According to r2SCAN+rVV10, Ce₃Cs₄NaTe₈ in R3̄m has a shortest Ce–Te bond length of 3.11 Å, a shortest Na–Te bond length of 3.25 Å and a shortest Cs–Te bond length of 3.74 Å.

At the r2SCAN+rVV10 level, BeNaTe₃Ti in P2₁/m shows a shortest Be–Te bond length of 2.43 Å, a shortest Ti–Te bond length of 2.74 Å and a shortest Na–Te bond length of 3.23 Å.

According to r2SCAN+rVV10, Sb₃Y₃Zr₂ in P6₃/mcm has a shortest Zr–Zr distance of 2.99 Å and a shortest Y–Sb bond length of 3.02 Å.

At the r2SCAN+rVV10 level, Ag₂AsCl₆K in R3 shows a shortest As–Cl bond length of 2.41 Å, a shortest Ag–Cl bond length of 2.58 Å and a shortest K–Cl bond length of 3.03 Å.

According to r²SCAN, Ga₃GePd₂Y₃ in P6̄2m has a shortest Pd–Ga bond length of 2.74 Å, a shortest Ga–Ge bond length of 2.76 Å and a shortest Y–Ge bond length of 2.93 Å.

At the r²SCAN level, V6PdPt in Pm-3 shows a shortest V–V distance of 2.39 Å, a shortest V–Pd bond length of 2.68 Å and a shortest V–Pt bond length of 2.68 Å.

According to r²SCAN, Mg5Pd4Al4 in I4/m has a shortest Pd–Al bond length of 2.52 Å and a shortest Mg–Pd bond length of 2.66 Å.

At the r2SCAN+U level, Ra2AmMoO6 in Fmmm shows a shortest Mo–O bond length of 1.93 Å, a shortest Am–O bond length of 2.25 Å and a shortest Ra–O bond length of 3.03 Å.